Compound	Space group	Theory	Maximum thickness-shear electromechanical coupling coefficient k² [%]	Highest e31,f under substrate clamping [C/m2]	Energy harvesting figure of merit in the optimum orientation [GPa]
monoclinic ordered Mg₀.₇₅Zn₀.₂₅O	Cm	r2SCAN	30.4	1.78	38.3
orthorhombic ordered Mg₀.₅Cd₀.₅Te	Pmn2₁	r²SCAN+rVV10 and r²SCAN	1.4	0.19	0.5
chalcopyrite InGaP2	I-42d	r2SCAN	0.0	0.05	0
BiTiSbO6	P312	r2SCAN	0.7	1.04	3.1
rhombohedral CoIn₂SnO₆	R3	r²SCAN+U and HSE06	1.0	0.34	1.2
tetragonal ZnBeTe₂	P4̄m2	r²SCAN+rVV10 and r²SCAN	0.4	0.12	0.18
hexagonal Sm₃FeAlS₇	P6₃	r²SCAN and PBEsol+U	6.0	0.65	2.5
trigonal LaGeBO₅	P3₁	r2SCAN	1.1	0.41	1.7